sudburyite (palladium monoantimonide) [P6₃/mmc] was studied in r2SCAN, where its plasma frequency equals 6.8 eV, its vF,rms equals 0.94 ×10⁶ m/s, its total density of states at EF (spin up + spin down) equals 0.42 per eV per atom, its electron–phonon coupling constant λ equals 0.54, its transport electron-phonon coupling constant equals 0.61 and its phonon energy at 50% of the integrated transport EPC strength λtr equals 8.0 meV.
Within r2SCAN, NiAs-type aluminum monophosphide [P6₃/mmc] is found to have a plasma frequency of 3.1 eV, a vF,rms of 0.82 ×10⁶ m/s, a total density of states at EF (spin up + spin down) of 0.09 per eV per atom, an electron–phonon coupling constant λ of 0.28, a transport electron-phonon coupling constant of 0.30 and a phonon energy at 50% of the integrated transport EPC strength λtr of 25 meV.
Within PBEsol with spin–orbit coupling, Zr₅CSb₃ [P6₃/mcm] is found to have a plasma frequency of 2.2 eV, a vF,rms of 0.22 ×10⁶ m/s, a total density of states at EF (spin up + spin down) of 0.70 per eV per atom, an electron–phonon coupling constant λ of 0.60, a transport electron-phonon coupling constant of 0.60 and a phonon energy at 50% of the integrated transport EPC strength λtr of 16 meV.
Sc₃P₂Te [P6₃/mmc] was studied in PBEsol with spin–orbit coupling, where its ωp (E ∥ a) equals 3.8 eV and its plasma energy along the c axis equals 0.59 eV.
Within r2SCAN, PtSbSe [P2₁3] is found to have a plasma frequency of 3.4 eV, a vF,rms of 0.44 ×10⁶ m/s, a logarithmic average phonon frequency ω_log of 13 meV, an Allen–Dynes root-mean-square phonon frequency ω2 of 15 meV, a λ⟨ω²⟩ of 110 meV² and a median phonon energy weighted by α²F(ω)/ω of 14 meV.
HoPtAs [P6₃/mmc] was studied in r2SCAN, where its ωp (E ∥ a) equals 2.7 eV and its plasma energy along the c axis equals 3.8 eV.
Hf₄AlSnC₂ [P6̄m2] was studied in r2SCAN, where its plasma frequency equals 4.3 eV, its vF,rms equals 0.65 ×10⁶ m/s, its logarithmic average phonon frequency ω_log equals 20 meV, its Allen–Dynes root-mean-square phonon frequency ω2 equals 30 meV, its λ⟨ω²⟩ equals 240 meV² and its median phonon energy weighted by α²F(ω)/ω equals 18 meV.
CaCu4P2 [P42/mnm] was studied in r2SCAN, where its plasma frequency equals 3.1 eV, its vF,rms equals 0.56 ×10⁶ m/s, its logarithmic average phonon frequency ω_log equals 20 meV, its Allen–Dynes root-mean-square phonon frequency ω2 equals 25 meV, its λ⟨ω²⟩ equals 81 meV² and its median phonon energy weighted by α²F(ω)/ω equals 19 meV.
Hf₂Zn [I4/mmm] was studied in PBEsol with spin–orbit coupling, where its plasma frequency equals 4.2 eV, its vF,rms equals 0.43 ×10⁶ m/s, its total density of states at EF (spin up + spin down) equals 0.70 per eV per atom, its electron–phonon coupling constant λ equals 0.46, its transport electron-phonon coupling constant equals 0.49 and its phonon energy at 50% of the integrated transport EPC strength λtr equals 12 meV.
Sc₂PtAuGe₂ [P3m1] was studied in PBEsol with spin–orbit coupling, where its ωp (E ∥ a) equals 3.8 eV and its plasma energy along the c axis equals 2.9 eV.
Within r2SCAN, Hf₂Au [I4/mmm] is found to have a plasma frequency of 3.8 eV, a vF,rms of 0.65 ×10⁶ m/s, a total density of states at EF (spin up + spin down) of 0.27 per eV per atom, an electron–phonon coupling constant λ of 0.27, a transport electron-phonon coupling constant of 0.27 and a phonon energy at 50% of the integrated transport EPC strength λtr of 7.5 meV.
Within r2SCAN, LaRhIr [Imma] is found to have an ωp (E ∥ a) of 3.2 eV, an ωp (E ∥ b) of 3.1 eV and a plasma energy along the c axis of 3.0 eV.
MnCo₅Al₄ [P4/mmm] was studied in PBEsol, where its majority-spin plasma energy equals 2.2 eV, its Fermi-level DOS of majority-spin electrons equals 0.45 per eV per atom, its λ (majority spin) equals 0.37, its λtr (majority spin) equals 0.34, its ωp for minority-spin electrons equals 1.8 eV and its minority-spin density of states at the Fermi level equals 0.083 per eV per atom.
Ti2AlC [R3m] was studied in r2SCAN, where its plasma frequency equals 3.6 eV, its vF,rms equals 0.49 ×10⁶ m/s, its total density of states at EF (spin up + spin down) equals 0.29 per eV per atom, its electron–phonon coupling constant λ equals 0.16, its transport electron-phonon coupling constant equals 0.18 and its phonon energy at 50% of the integrated transport EPC strength λtr equals 33 meV.
Within r2SCAN, Tb₂Au₂In [P4/mbm] is found to have a plasma frequency of 3.8 eV, a vF,rms of 0.44 ×10⁶ m/s, a logarithmic average phonon frequency ω_log of 6.8 meV, an Allen–Dynes root-mean-square phonon frequency ω2 of 9.2 meV, a λ⟨ω²⟩ of 50 meV² and a median phonon energy weighted by α²F(ω)/ω of 7.7 meV.
Within PBEsol with spin–orbit coupling, Ba₂BiSb₂ [Immm] is found to have a plasma frequency of 3.3 eV, a vF,rms of 0.61 ×10⁶ m/s, a logarithmic average phonon frequency ω_log of 7.2 meV, an Allen–Dynes root-mean-square phonon frequency ω2 of 8.4 meV, a λ⟨ω²⟩ of 58 meV² and a median phonon energy weighted by α²F(ω)/ω of 7.2 meV.
Within r2SCAN, MgRhIr2 [Imm2] is found to have an ωp (E ∥ a) of 7.2 eV, an ωp (E ∥ b) of 3.7 eV and a plasma energy along the c axis of 5.6 eV.
NbPd₂ [Immm] was studied in r2SCAN, where its ωp (E ∥ a) equals 7.1 eV, its ωp (E ∥ b) equals 6.1 eV and its plasma energy along the c axis equals 4.5 eV.
MoSi2-type Ti₂Zn was studied in r2SCAN, where its ωp (E ∥ a) equals 4.1 eV and its plasma energy along the c axis equals 3.5 eV.
Within r2SCAN, Y₂CoAl₄Ge₂ [I4/mmm] is found to have an ωp (E ∥ a) of 3.5 eV and a plasma energy along the c axis of 1.6 eV.
Within PBEsol with spin–orbit coupling, Sc2AsTe [R-3m] is found to have a plasma frequency of 3.9 eV, a vF,rms of 0.53 ×10⁶ m/s, a total density of states at EF (spin up + spin down) of 0.46 per eV per atom, an electron–phonon coupling constant λ of 0.25, a transport electron-phonon coupling constant of 0.30 and a phonon energy at 50% of the integrated transport EPC strength λtr of 23 meV.
LaNi₂Al₃ [Cmcm] was studied in r2SCAN, where its ωp (E ∥ a) equals 3.8 eV, its ωp (E ∥ b) equals 3.2 eV and its plasma energy along the c axis equals 3.0 eV.
RhPtSb₂ [P3̄m1] was studied in PBEsol with spin–orbit coupling, where its plasma frequency equals 5.9 eV, its vF,rms equals 0.76 ×10⁶ m/s, its logarithmic average phonon frequency ω_log equals 9.5 meV, its Allen–Dynes root-mean-square phonon frequency ω2 equals 12 meV, its λ⟨ω²⟩ equals 96 meV² and its median phonon energy weighted by α²F(ω)/ω equals 8.1 meV.
La₂Au₆Si₃ [P6̄2m] was studied in PBEsol with spin–orbit coupling, where its plasma frequency equals 3.1 eV, its vF,rms equals 0.41 ×10⁶ m/s, its total density of states at EF (spin up + spin down) equals 0.43 per eV per atom, its electron–phonon coupling constant λ equals 0.50, its transport electron-phonon coupling constant equals 0.49 and its phonon energy at 50% of the integrated transport EPC strength λtr equals 8.6 meV.